At the HSE06 level, orthorhombic K2TeIBr3 in Fmm2 shows a mean nearest-neighbour distance of Br of 2.755 angstrom.